Calculations on ST12 germanium (0 0 1) (10.5 Å film, hydrogen-capped) with DFT (LDA) yield a surface electron affinity of 3.5 eV.

Calculations on a sheet of Mo4S6TeSe with DFT-PBEsol (remark: doubtful) yield an electron affinity of 4.1 eV.

Calculations on a (111) film of Ag2O (about 8 Å thick) with revPBE yield an electron affinity of 4.6 eV.

With DFT-PBEsol, we obtain for a sheet of GaSe an electron affinity of 3.8 eV.

With DFT-PBE, we obtain for the Si$_\text{C}$ defect in a sheet of carbon (C) (3.12% Si) (remark: doubtful) an electron affinity of 4.3 eV.

With DFT-PBE, we obtain for β-germanium nitride (0001) (6.2 Å film) a surface electron affinity of 4.8 eV.

Calculations on the (110) surface of CaSeO3 (Pnma) (5.2 Å film) with DFT-PBE yield a surface electron affinity of 1.8 eV.

Calculations on AgLi$_2$Sb (1 0 0) (#63) (12.1 Å film) with PBE+D3(BJ) yield a surface electron affinity of 2.9 eV.

With DFT-r2SCAN, we obtain for rutile hafnia (0 0 1) (4.8 Å film) a surface electron affinity of 1.8 eV. Experimentally, HfO2 (phase not stated) has a surface electron affinity of 2.5 eV.

Calculations on 2H-Si$_{0.5}$Ge$_{0.5}$ (11$\bar{2}$0) (5.9 Å film, hydrogen-capped) with DFT-PBEsol yield a surface electron affinity of 3.0 eV.

With DFT-r2SCAN, we obtain for Al$_2$InN$_3$ (11$\bar{2}$0) (#156) (6.5 Å film) a surface electron affinity of 3.9 eV.